Calculations on a (103) slab of Li3Sr3Ni4N4 (lithium strontium nickel nitride) (space group No. 71) (top layer a half-occupied layer of Li, then LiSr) with r2SCAN yield a work function Φ of 2.03 eV.
With r2SCAN, we obtain for a (101) slab of Mo5Ge3 (molybdenum germanide) (space group No. 140) (top layer Mo, then Ge) a work function Φ of 4.41 eV.
With r2SCAN, we obtain for a (100) slab of intermetallic Sc6Zn5Sn (space group No. 65) (top layer Sc6Zn5Sn, then Sc6Zn5Sn) a work function Φ of 3.92 eV.
With r2SCAN, we obtain for a (101) slab of PrRh2P2 (praseodymium rhodium phosphide) (space group No. 129) (top layer a half-occupied layer of Pr, then RhP) a work function Φ of 2.92 eV.
With r2SCAN, we obtain for a (0001) slab of Sc2Fe9Ga4Si2 (scandium iron gallium silicide) (space group No. 166) a work function Φ of 4.93 eV.
Calculations on the (112) surface of Pb4LaTe5 (space group I4/mmm) with r2SCAN yield a work function Φ of 3.16 eV.
Calculations on the (01-18) surface of TiTaReOs (space group R-3m) with r2SCAN yield a work function Φ of 4.81 eV.
With r2SCAN, we obtain for a (112) slab of NiTh4N4 (nickel thorium nitride) (space group No. 139) (non-spin-polarized) a work function Φ of 2.39 eV.
Calculations on the (100) surface of La2ZnAl (space group P4/mmm) (ending in ZnAl over 2 La) with r2SCAN yield a work function Φ of 4.19 eV.
Calculations on a (001) slab of intermetallic Nb8Fe (space group No. 69) (non-spin-polarized) with r2SCAN yield a work function Φ of 4.59 eV.
With r2SCAN, we obtain for a (11-23) slab of NiAs-type titanium monoantimonide a work function Φ of 4.32 eV.
Calculations on a (011) slab of Mo2NiB2 (molybdenum nickel boride) (space group No. 71) (top layer Ni, then MoB) with r2SCAN yield a work function Φ of 4.64 eV.